crystal; space group; functional; unit-cell volume (14 atoms) [Å³]
BeGa2Te4; #82; PET-OMat-S (machine-learned potential); 412.7